[SevenNet-0 (machine-learned potential)] TaCs2F2Br4 (space group C2/m): cell volume (18 atoms) = 646.0 Å³
[DFT-PBE] NbTaLi2S6 (space group R3): cell volume (hexagonal axes) = 585.5 Å³, number of formula units Z = 3
[r²SCAN+rVV10] BaLaAuTe3 (space group Pnma): cell volume = 806.4 Å³, number of atoms in the cell = 24
[DFT-r2SCAN] SnCN2 (space group R-3m): cell volume (hexagonal axes, Z = 3) = 194.6 Å³